Ru₃PtNi₃Ge₄ (No. 156) by BEEF-vdW -> density of states within about 0.4 eV of the Fermi level 0.734 states/eV per atom
δ-Sb₂Te, temperature: 600 K by r²SCAN+rVV10 (remark: metallic, and in good metals electrons carry most of the heat; the lattice part leaves out scattering by electrons, so may be too high) -> lattice thermal conductivity 0.95 W/(m K), isotopically pure lattice thermal conductivity 0.95 W/(m K), lattice thermal conductivity in 100 nm grains 0.88 W/(m K), lattice thermal diffusivity 0.73 mm²/s, isochoric heat capacity 1.30 MJ/(m³ K), heat capacity weighted anharmonic linewidth percent of frequency 4.9
Be₂CuGaTe₄ (No. 121) by DFT-LDA -> hole mass (harmonic mean over directions) 0.228 m_e, shear modulus (Hill average) 34.69 GPa, Young's modulus (Hill average) 87.91 GPa, elastic constant C11 94.59 GPa, elastic constant C12 46.90 GPa
PtCu2AuZn4 (Pmm2) by r2SCAN meta-GGA -> wavelength (dip in reflectance) 390 nm, reflectance (dip in reflectance) 39 %
PdSO₃ (palladium sulfite) (No. 11) by r²SCAN + spin-orbit coupling (remark: The undoped crystal's own electrons and holes change the coefficient by 10 μV/K or more up to 10¹⁹ per cm³ at 900 K, and the second set's often at heavier doping and lower temperature too. Those values hang on the gap, and on giving electrons and holes the same relaxation time. r2SCAN usually makes a gap too narrow. HSE06 gives these bands a gap of 2.38 eV) -> undoped Seebeck coefficient (600 K) -614 μV/K, undoped Seebeck coefficient (900 K) -474 μV/K
CaCu₄Ga₈ (No. 139) by r2SCAN meta-GGA -> resistivity times mean free path along worst axis 15.4 ×10⁻¹⁶ Ω m²
Ba₂Zn₃CdO₆ (No. 5) by r²SCAN+D3(BJ)-ATM -> static permittivity 25.9
Sr₄MgRe₂O₁₂ (No. 166) by HSE06 hybrid DFT -> calculated least direct gap 3.26 eV, calculated band gap with spin-orbit coupling 3.17 eV, calculated least direct gap with spin-orbit coupling 3.22 eV